Computed values

Cs2Pt3S2Se2 (Fmm2) by SevenNet-l3i5 (machine-learned potential) → unit cell volume 1087 Å³, number of atoms in the cell 36, volume per atom 30.18 Å³
AsMgMn (P-62m, No. 189) by r2SCAN → unit cell volume (9 atoms) 152.5 Å³, volume per atom 16.95 Å³